Q: What does HSE06 give for ordered LiBr0.5Cl0.5 in P3m1, No. 156?
A: The calculated E_g is 6.4 eV.